First-principles data

According to DFT-r2SCAN, InZn4Ni5 (P4/mmm) has a mean Bader basin volume (Ni) of 12.4 Å³, a mean Bader basin volume (Zn) of 11.3 Å³ and a mean Bader basin volume (In) of 15.9 Å³.
According to r2SCAN+U+rVV10, CoAgCl4 (P2/c) has a formation energy of -0.76 eV/atom.
At the r2SCAN with HSE06 band edges level, Cl at the O position (ClO) in ordered Sr0.8Ca0.2O (I4/m) (2b position, fractional coordinates 0, 0, 0.5, optimal growth conditions for forming the defect) (remark: further charges may be stable) shows a formation energy with Fermi level in mid gap of -0.15 eV.
At the DFT-r2SCAN level, Cs2Sb4O11 (C2/m) shows an elastic constant (C46) of 0.1 GPa.